[r²SCAN] MgAu₈In₂ in C2/m: Fermi-level density of states = 0.25 per eV per atom
[r²SCAN] Li3AuS2 in Ibam: ωLO,max = 428 cm-1